r²SCAN run on TcAl₄ [Cm, monoclinic] finished: nearest-neighbour bond length d(Tc–Al) = 2.47 angstrom, nearest-neighbour Al–Al distance = 2.58 angstrom
r²SCAN run on Sc3RuGa3 [C2/m] finished: D(E_F) = 0.59 per eV per atom